Calculations on Ce3Ga3Ge2O10S3 [P-62c] with vdW-DF3-opt2 yield a spin moment per Ce atom of 0.92 μ_B.
With DFT-r2SCAN, we obtain for zirconium copper silicide (ZrCuSi2) [P4/nmm] (spin-orbit: if heavy) a line resistivity at 8 nm linewidth and 300 K (square cross-section, r2SCAN with any spin-orbit coupling correction) of 36.6 micro-ohm cm.